With r2SCAN0, we obtain for AlGeTe in R-3m a computed lowest direct bandgap of 1.927 eV.

Calculations on TiCo4Al5 in P4/mmm with hybrid DFT (HSE06) yield an average DOS within approximately ±0.4 eV of the Fermi level of 0.262 states/eV per atom.

With DFT (r2SCAN), we obtain for Na2Ca3Si3O10 in C2/c (evaluated at temperature T = 300 K) a median heat-carrier MFP of 33 nm, a median velocity of the phonons responsible for heat conduction of 3.8 km s⁻¹ and a median lifetime of heat-carrying phonons of 8.0 ps.

Calculations on SrSn5Cl12 in C2/m with r2SCAN+rVV10 yield a cell volume per atom of 29.4 Å³/atom.